Simulation summary

When AtLaS (R-3m, no. 166) is calculated with HSE, the calculated E$_g$^dir is 3.61 eV, the bandgap calculated with spin–orbit coupling (SOC) is 2.60 eV and the calculated minimum direct band gap with spin-orbit coupling is 3.09 eV.